Simulation summary

1. L12 Ni3Sn: TPSS unit-cell volume 50.22 Å³, number of formula units Z 1, volume per atom 12.56 Å³